First-principles data

1. Ir2MgCa2 (Immm, orthorhombic): r²SCAN per-atom electron population of the occupied Ir(5d) states 8.6, centre of gravity of the occupied Ir 5d states with respect to the Fermi energy -2.25 eV
2. C2H2K2N8O5 (Pnna, orthorhombic): r²SCAN+rVV10 principal component of the electric field gradient at the carbon site 1.68 ×10²¹ V/m², EFG asymmetry (C) 0.03, principal component of the electric field gradient at the hydrogen site 3.69 ×10²¹ V/m², EFG asymmetry (H) 0.11, magnitude of e²qQ/h at the H site 0.255 MHz, highest H NQR frequency 0.198 MHz
3. Mg2C3 (C2/m, monoclinic), (20-1)-oriented surface, C-terminated, with Mg, C and Mg beneath: r²SCAN average surface stress (fxx + fyy)/2 (positive in tension) 1.7 N/m
4. ScTiO (P4/nmm): r²SCAN ε2 at 3 eV excluding the intraband (Drude) term 7.3, ε2 at 5 eV excluding the intraband (Drude) term 5.8
5. SnLa6As4 (Cmcm, orthorhombic): r²SCAN+rVV10 net spin moment with SOC 0.81 μB per formula unit
6. GaInTe2 (I4/mcm, tetragonal), (101)-oriented surface, 13.0 Å thin film: LDA (remark: doubtful: it includes the strain energy of another functional's geometry) surface energy γ 0.53 J m⁻²
7. CuPtIrMg3Y3 (P-6, hexagonal): r²SCAN DOS at the Fermi level (SOC included) 0.73 per eV per atom, E_coh with spin-orbit coupling 4.28 eV/atom
8. KFrCl2 (R-3m, rhombohedral): PBEsol+SOC Voigt–Reuss–Hill shear modulus 7.58 GPa, E_VRH 19.58 GPa, C11 24.00 GPa, C12 8.92 GPa, C13 12.93 GPa
9. CoIn2 (P4/mmm): GGA-PBEsol C13 65.27 GPa, C33 227.4 GPa, C44 42.91 GPa, Drude plasma energy ħω_p averaged over directions 5.155 eV, ωp (basal plane) 5.598 eV, unscreened plasma frequency along c 4.128 eV
10. Al3CuPt4 (P4/mmm, tetragonal): MACE-MPA-0 (machine-learned potential) lowest zone-center optical phonon frequency (negative if imaginary) 51.13 cm-1
11. InNaBr4 (P212121, orthorhombic): r²SCAN index of refraction for a-polarized light 1.812, nb 1.805, refractive index for light polarized along the c axis 1.787
12. SnSb2Te3 (P-3m1): vdW-DF-cx ρ 6.63 g/cm³, formation energy with respect to competing phases 28 meV per atom, DOS at EF 0.55 per eV per atom